First-principles data

N<sub>Te</sub> in BaYCuTe<sub>3</sub> (space group Cmcm) (4c position, (x, y, z) = (0, 0.93, 0.25), growth chemical potentials minimizing the defect's E<sub>form</sub>) was studied in r2SCAN+rVV10 with HSE06 band edges, where its formation energy at the VBM for charge state 0 equals 2.71 eV and its formation energy at the VBM for charge state -1 equals 2.73 eV.
Dy on In's site in InGa3O6 (space group P-1) (in the growth that favours it most) was studied in r2SCAN with HSE06 band edges, where its formation energy at the VBM for charge state +1 equals 0.09 eV and its formation energy at the VBM for charge state 0 equals 0.85 eV.